According to r²SCAN, LaCuHf2N4 (Cmcm) has a S_vib(50 K) of 15.2 J/(mol K), a S_vib(100 K) of 53.6 J/(mol K), a S_vib(200 K) of 127.2 J/(mol K), a S_vib(298 K) of 185.6 J/(mol K), a S_vib(600 K) of 309.6 J/(mol K) and a S_vib(1000 K) of 407.2 J/(mol K).

At the r²SCAN level, Heusler GaFeCo2 shows a S_vib(50 K) of 3.6 J/(mol K), a S_vib(100 K) of 23.2 J/(mol K), a S_vib(200 K) of 69.2 J/(mol K), a S_vib(298 K) of 103.6 J/(mol K), a S_vib(600 K) of 170.0 J/(mol K) and a S_vib(1000 K) of 220.0 J/(mol K).

According to r²SCAN, TiRhSi (Pnma) has a S_vib(50 K) of 4.2 J/(mol K), a S_vib(100 K) of 19.8 J/(mol K), a S_vib(200 K) of 52.5 J/(mol K), a S_vib(298 K) of 77.4 J/(mol K), a S_vib(600 K) of 126.3 J/(mol K) and a S_vib(1000 K) of 163.8 J/(mol K).

According to r2SCAN+U, Ni3Ca2O8 (C2/m) has a S_vib(50 K) of 6 J/(mol K), a S_vib(100 K) of 32 J/(mol K), a S_vib(200 K) of 112 J/(mol K), a S_vib(298 K) of 192 J/(mol K), a S_vib(600 K) of 380 J/(mol K) and a S_vib(1000 K) of 536 J/(mol K).

At the r2SCAN+rVV10 level, Al3Bi5Cl12 (R-3c) shows a S_vib(50 K) of 194 J/(mol K), a S_vib(100 K) of 392 J/(mol K), a S_vib(200 K) of 658 J/(mol K), a S_vib(298 K) of 834 J/(mol K), a S_vib(600 K) of 1166 J/(mol K) and a S_vib(1000 K) of 1418 J/(mol K).

According to r²SCAN, lanthanum borogermanate stillwellite (LaGeBO5) (P31) has a S_vib(50 K) of 9.6 J/(mol K), a S_vib(100 K) of 36.0 J/(mol K), a S_vib(200 K) of 90.4 J/(mol K), a S_vib(298 K) of 137.6 J/(mol K), a S_vib(600 K) of 246.4 J/(mol K) and a S_vib(1000 K) of 340.0 J/(mol K).

At the r²SCAN level, barylite-1O (Be2BaSi2O7) shows a S_vib(50 K) of 12 J/(mol K), a S_vib(100 K) of 42 J/(mol K), a S_vib(200 K) of 107 J/(mol K), a S_vib(298 K) of 169 J/(mol K), a S_vib(600 K) of 325 J/(mol K) and a S_vib(1000 K) of 463 J/(mol K).

According to r²SCAN, ScRbO2 (P63/mmc) has a S_vib(50 K) of 6.0 J/(mol K), a S_vib(100 K) of 23.6 J/(mol K), a S_vib(200 K) of 60.8 J/(mol K), a S_vib(298 K) of 92.0 J/(mol K), a S_vib(600 K) of 155.2 J/(mol K) and a S_vib(1000 K) of 204.4 J/(mol K).

According to r²SCAN, gallium monoxide (GaO) (Immm) has a S_vib(50 K) of 2.6 J/(mol K), a S_vib(100 K) of 10.2 J/(mol K), a S_vib(200 K) of 27.2 J/(mol K), a S_vib(298 K) of 41.6 J/(mol K), a S_vib(600 K) of 72.4 J/(mol K) and a S_vib(1000 K) of 96.8 J/(mol K).

According to r²SCAN, SrGeS2 (Pm) has a S_vib(50 K) of 14.8 J/(mol K), a S_vib(100 K) of 47.2 J/(mol K), a S_vib(200 K) of 100.0 J/(mol K), a S_vib(298 K) of 136.0 J/(mol K), a S_vib(600 K) of 203.2 J/(mol K) and a S_vib(1000 K) of 254.0 J/(mol K).

At the r2SCAN+rVV10 level, half-Heusler BiPdNd shows a S_vib(50 K) of 19.8 J/(mol K), a S_vib(100 K) of 54.9 J/(mol K), a S_vib(200 K) of 101.4 J/(mol K), a S_vib(298 K) of 130.2 J/(mol K), a S_vib(600 K) of 181.8 J/(mol K) and a S_vib(1000 K) of 219.9 J/(mol K).

According to r²SCAN, PbTlCs (Cm) has a S_vib(50 K) of 63.0 J/(mol K), a S_vib(100 K) of 109.5 J/(mol K), a S_vib(200 K) of 159.6 J/(mol K), a S_vib(298 K) of 189.3 J/(mol K), a S_vib(600 K) of 241.5 J/(mol K) and a S_vib(1000 K) of 279.6 J/(mol K).

At the r²SCAN level, B2 FeRh (Pm-3m) shows a S_vib(50 K) of 3.8 J/(mol K), a S_vib(100 K) of 17.4 J/(mol K), a S_vib(200 K) of 43.0 J/(mol K), a S_vib(298 K) of 61.0 J/(mol K), a S_vib(600 K) of 94.6 J/(mol K) and a S_vib(1000 K) of 119.8 J/(mol K).

According to r2SCAN+rVV10, MgAs2Te4 (R-3m) has a S_vib(50 K) of 49.7 J/(mol K), a S_vib(100 K) of 129.5 J/(mol K), a S_vib(200 K) of 235.9 J/(mol K), a S_vib(298 K) of 302.4 J/(mol K), a S_vib(600 K) of 422.8 J/(mol K) and a S_vib(1000 K) of 511.7 J/(mol K).

At the r2SCAN+rVV10 level, Ba5SrS6 (C2/m) shows a S_vib(50 K) of 60 J/(mol K), a S_vib(100 K) of 174 J/(mol K), a S_vib(200 K) of 347 J/(mol K), a S_vib(298 K) of 458 J/(mol K), a S_vib(600 K) of 664 J/(mol K) and a S_vib(1000 K) of 815 J/(mol K).

According to r2SCAN+rVV10, SnHgAg2Se2S2 (C2) has a S_vib(50 K) of 89.6 J/(mol K), a S_vib(100 K) of 169.6 J/(mol K), a S_vib(200 K) of 281.6 J/(mol K), a S_vib(298 K) of 355.2 J/(mol K), a S_vib(600 K) of 490.4 J/(mol K) and a S_vib(1000 K) of 591.2 J/(mol K).

According to r²SCAN, orthorhombic LaGaO3 (Pnma) has a S_vib(50 K) of 7.0 J/(mol K), a S_vib(100 K) of 27.0 J/(mol K), a S_vib(200 K) of 71.0 J/(mol K), a S_vib(298 K) of 108.0 J/(mol K), a S_vib(600 K) of 185.0 J/(mol K) and a S_vib(1000 K) of 246.5 J/(mol K).

According to r²SCAN, cesium hypophosphite (CsH2PO2) (Pnma) has a S_vib(50 K) of 36.0 J/(mol K), a S_vib(100 K) of 75.6 J/(mol K), a S_vib(200 K) of 125.4 J/(mol K), a S_vib(298 K) of 158.4 J/(mol K), a S_vib(600 K) of 229.2 J/(mol K) and a S_vib(1000 K) of 292.2 J/(mol K).

According to r2SCAN+rVV10, NpAg2Ba2S5 (C2/m) has a S_vib(50 K) of 59 J/(mol K), a S_vib(100 K) of 148 J/(mol K), a S_vib(200 K) of 284 J/(mol K), a S_vib(298 K) of 376 J/(mol K), a S_vib(600 K) of 545 J/(mol K) and a S_vib(1000 K) of 671 J/(mol K).

At the r2SCAN+rVV10 level, Ga2Sr3Sb4 (C2/c) shows a S_vib(50 K) of 67.5 J/(mol K), a S_vib(100 K) of 169.2 J/(mol K), a S_vib(200 K) of 306.0 J/(mol K), a S_vib(298 K) of 392.4 J/(mol K), a S_vib(600 K) of 546.3 J/(mol K) and a S_vib(1000 K) of 660.6 J/(mol K).

According to r2SCAN+U, MnHf4P6O24 (R-3) has a S_vib(50 K) of 52 J/(mol K), a S_vib(100 K) of 175 J/(mol K), a S_vib(200 K) of 416 J/(mol K), a S_vib(298 K) of 620 J/(mol K), a S_vib(600 K) of 1088 J/(mol K) and a S_vib(1000 K) of 1494 J/(mol K).

According to r2SCAN+rVV10, Mn2Se3S (Pm) has a S_vib(50 K) of 18.0 J/(mol K), a S_vib(100 K) of 60.0 J/(mol K), a S_vib(200 K) of 136.2 J/(mol K), a S_vib(298 K) of 189.6 J/(mol K), a S_vib(600 K) of 289.8 J/(mol K) and a S_vib(1000 K) of 365.4 J/(mol K).

At the r2SCAN+rVV10 level, Nb2Te3 (C2/m) shows a S_vib(50 K) of 23.5 J/(mol K), a S_vib(100 K) of 70.0 J/(mol K), a S_vib(200 K) of 141.5 J/(mol K), a S_vib(298 K) of 188.0 J/(mol K), a S_vib(600 K) of 273.0 J/(mol K) and a S_vib(1000 K) of 336.5 J/(mol K).

At the r²SCAN level, Na2S5 (Pnma) shows a S_vib(50 K) of 28.7 J/(mol K), a S_vib(100 K) of 82.6 J/(mol K), a S_vib(200 K) of 169.4 J/(mol K), a S_vib(298 K) of 229.6 J/(mol K), a S_vib(600 K) of 345.1 J/(mol K) and a S_vib(1000 K) of 432.6 J/(mol K).

According to r2SCAN+rVV10, VYSe4 (P-1) has a S_vib(50 K) of 36.6 J/(mol K), a S_vib(100 K) of 91.8 J/(mol K), a S_vib(200 K) of 172.2 J/(mol K), a S_vib(298 K) of 225.6 J/(mol K), a S_vib(600 K) of 326.4 J/(mol K) and a S_vib(1000 K) of 402.0 J/(mol K).

At the r2SCAN+U level, Ba2CoWO6 (Fm-3m) shows a S_vib(50 K) of 18 J/(mol K), a S_vib(100 K) of 67 J/(mol K), a S_vib(200 K) of 160 J/(mol K), a S_vib(298 K) of 235 J/(mol K), a S_vib(600 K) of 390 J/(mol K) and a S_vib(1000 K) of 513 J/(mol K).

According to r2SCAN+rVV10, C12H8S4 (P-1) has a S_vib(50 K) of 38 J/(mol K), a S_vib(100 K) of 94 J/(mol K), a S_vib(200 K) of 190 J/(mol K), a S_vib(298 K) of 274 J/(mol K), a S_vib(600 K) of 499 J/(mol K) and a S_vib(1000 K) of 725 J/(mol K).

At the r2SCAN+rVV10 level, ZnCdSe2 (Pmn21) shows a S_vib(50 K) of 26.8 J/(mol K), a S_vib(100 K) of 64.8 J/(mol K), a S_vib(200 K) of 121.6 J/(mol K), a S_vib(298 K) of 158.8 J/(mol K), a S_vib(600 K) of 226.8 J/(mol K) and a S_vib(1000 K) of 277.6 J/(mol K).

At the r²SCAN level, GaCa2GeN (P21/m) shows a S_vib(50 K) of 12.0 J/(mol K), a S_vib(100 K) of 44.5 J/(mol K), a S_vib(200 K) of 103.5 J/(mol K), a S_vib(298 K) of 146.0 J/(mol K), a S_vib(600 K) of 227.5 J/(mol K) and a S_vib(1000 K) of 290.0 J/(mol K).

At the r²SCAN level, G-phase Co16Zr6Ge7 shows a S_vib(50 K) of 41 J/(mol K), a S_vib(100 K) of 209 J/(mol K), a S_vib(200 K) of 560 J/(mol K), a S_vib(298 K) of 815 J/(mol K), a S_vib(600 K) of 1296 J/(mol K) and a S_vib(1000 K) of 1662 J/(mol K).

At the r2SCAN+rVV10 level, Sb3AsS6 (P21/m) shows a S_vib(50 K) of 56 J/(mol K), a S_vib(100 K) of 138 J/(mol K), a S_vib(200 K) of 269 J/(mol K), a S_vib(298 K) of 359 J/(mol K), a S_vib(600 K) of 527 J/(mol K) and a S_vib(1000 K) of 653 J/(mol K).

According to r²SCAN, fcc aluminum (Al) has a S_vib(50 K) of 0.8 J/(mol K), a S_vib(100 K) of 5.3 J/(mol K), a S_vib(200 K) of 16.3 J/(mol K), a S_vib(298 K) of 24.8 J/(mol K), a S_vib(600 K) of 41.2 J/(mol K) and a S_vib(1000 K) of 53.7 J/(mol K). Experimentally, Al (Fm-3m) has a standard entropy of 28.33 J/(mol K) (298.15 K).